Calculated properties

[Boltzmann equation in r2SCAN+U] CuTaO₃ (space group R3̄c), temperature: 300: mean phonon thermal conductivity κph at 300 K calculated using r2SCAN with a Hubbard U correction = 5.92 W m-1 K-1, κ_lat along the lowest-conductivity axis (T = 300 K, BTE, r²SCAN+U) = 5.54 W m-1 K-1, lattice thermal conductivity anisotropy κ_max/κ_min at 300 K (r2SCAN+U, BTE) = 1.21, r2SCAN+U average phonon linewidth-to-frequency ratio at 300 K = 3.7 %, coherence fraction κC/κL at 300 K (r2SCAN+U, BTE) = 10.00 %